First-principles data

compound; symmetry; method; magnetic moment per formula unit [μB]
triclinic Cu1 F2 Mn1 O1; P-1; r²SCAN+rVV10; 4.0